Computed values

r²SCAN predicts that Ti4GeC2P (P-6m2) has a unit cell volume (Z = 1) of 104.0 Å³.
PET-OMAD-S (machine-learned potential) gives LiGaTe2 (R-3m) a unit cell volume (hexagonal axes, Z = 3) of 285.4 Å³.